First-principles data

crystal & space group & case & theory & result \\
\hline
RaIrSb & P213 & - & anisotropic Eliashberg theory in PBEsol & superconducting critical temperature Tc (anisotropic Migdal–Eliashberg) 0.0 K \\
ordered AlAs₀.₅P₀.₅ & P-4m2 & - & B3LYP & computed energy band gap 2.7 eV \\
Gd₂GeCl₂ & P-3m1 & - & r²SCAN+rVV10 & exfoliation energy 13.6 meV Å⁻²; E_exf (no vdW term) 2.4 meV Å⁻² \\
PdAgCuIn & P3m1 & (11-20) facet, film 4.6 angstroms in thickness & PW91 & E_vac − EF 4.1 eV \\